DFT results

Q: What does r2SCAN+rVV10 give for a-Si–C–O (75 at.% Si, 17 at.% C and 8 at.% O, density 2.451 g/cm³) (remark: a learned potential made the glass)?
A: The E is 143.138 GPa, the mean bond length ⟨d⟩ is 2.154 Å, the formation energy is -0.096 eV/atom and the P is -3.016 GPa.